Calculated properties

Compound, Space group, Method, Result
InAu2Sb, "P4/mmm, #123", DFT (r2SCAN), unit cell volume (Z = 1) 92.07 Å³
Ta3HfV2C6, "P4mm, #99", PET-OMat-S (machine-learned potential), unit-cell volume 129.8 Å³; number of atoms in the cell 12
Ru2ZnGa, "I4/mmm, #139", PET-OMat-S (machine-learned potential), volume of the conventional unit cell 228.9 Å³; number of atoms in the cell 16
PtAgCu5Al, "R3m, #160", DFT (r2SCAN), "unit cell volume (hexagonal axes, Z = 3) 313.0 Å³"